First-principles data

We ran r²SCAN+rVV10 on Hg4BeSe5 [I-4] and found that its compression modulus is 58 GPa.
We ran DFT-r2SCAN on MgHfO3 [R3c] and found that its main component Vzz of the EFG tensor at Mg is 0.70 ×10²¹ V/m², its electric field gradient asymmetry η at the magnesium nucleus is 0.00, its magnitude of CQ(Mg) is 3.37 MHz, its maximum magnesium nuclear quadrupole resonance (NQR) frequency is 1.01 MHz, its main component Vzz of the EFG tensor at Hf is 9.97 ×10²¹ V/m² and its electric field gradient asymmetry η at the hafnium nucleus is 0.00.
When Pb4SnSe2Te3 [R3m] (-4.5% biaxial strain in the (0001) plane, other dimensions held) is calculated with DFT-PBEsol (remark: without LO-TO splitting), the highest Γ-point phonon frequency is 160 cm⁻¹.
We ran DFT-r2SCAN on SrSiF [R-3m] and found that its elastic modulus c11 is 120 GPa, its elastic modulus c12 is 39.9 GPa, its elastic modulus c13 is 33.2 GPa, its elastic modulus c33 is 134 GPa, its elastic modulus c44 is 41.6 GPa and its elastic modulus c14 is -3.4 GPa.
We ran DFT-r2SCAN on MnCu2Zn [Fm-3m] and found that its unscreened free-electron (Drude) plasma energy is 7.80 eV, its lowest bulk plasmon energy is 13.73 eV, its LSPR quality factor −ε′/ε″ (λ = 633 nm) is 2.2, its solar absorptivity of the opaque material is 27 %, its VLT (10 nm film) is 54 % and its mean imaginary part of the interband dielectric function from 800 to 2500 nm is 15.
When V6GaP [Pm-3] is calculated with DFT-r2SCAN, the volume is 12.8 Å³ per atom.
When a SiGe(110)/CuAlSe2(110) stack is calculated with DFT-HSE06 (remark: not checked against measurements), the valence-band offset (SiGe minus CuAlSe2) is 1.14 eV.
When bilayer MgCu3Cl2(OH)6 is calculated with r²SCAN+rVV10 (remark: this method failed a lab check: normal stiffness), the out-of-plane interlayer stiffness is 145 GPa/nm.
When a TiAl(001)/Bi2OS2(001) junction is calculated with r²SCAN+rVV10, the shortest interatomic distance across the interface is 2.51 Å and the interfacial dipole energy is 0.935 eV.
We ran DFT-r2SCAN on SrPdAgZn [R3m] and found that its interband ε2 at 3 eV is 5.7 and its interband ε2 at 5 eV is 3.0.
We ran r²SCAN+U shifted to the HSE06 gap on CoSb(PO4)2 [P-1] and found that its long-wavelength refractive index is 1.79, its ion-clamped dielectric constant is 3.21, its index of refraction n for 589 nm light is 1.83, its long-wavelength Δn is 0.046, its birefringence value (Δn) at λ = 589 nm is 0.050 and its Abbe no. is 32.
We ran DFT-r2SCAN on K3TmOs2O9 [P-3m1] and found that its Os spin moment magnitude (with SOC, without 4f moments) is 0.29 μB.
When AgNi2VS4 [P-42m] (under biaxial strain of -1% in the (001) plane) is calculated with DFT-PBEsol, the lattice constant a is 5.205 Å, the c lattice constant is 5.719 Å, the theoretical density is 4.333 g/cm^3, the mean nearest-neighbour distance is 2.233 Å, the shortest center-to-vertex distance in the Ni coordination polyhedron is 2.194 Å and the maximum distance from Ni to its first-shell neighbors is 2.194 Å.
When Te substituting for Mo (site 2 of 2) in Zn3Mo2O9 [P21/m] (1 out of 4) is calculated with DFT-r2SCAN, the substitution energy is 5.31 eV.
We ran DFT-HSE06 on C17H16N2S3 [P-1] and found that its theoretical band-gap energy is 3.75 eV.
When n-type conduction in CsAuTe [Pmma] is calculated with HSE06+SOC, the Seebeck coefficient at 600 K and a carrier concentration of 1e+18 cm⁻³ is -467 μV/K, the Seebeck coefficient at 600 K and a carrier concentration of 1e+19 cm⁻³ is -272 μV/K and the Seebeck coefficient at 600 K and a carrier concentration of 1e+20 cm⁻³ is -104 μV/K.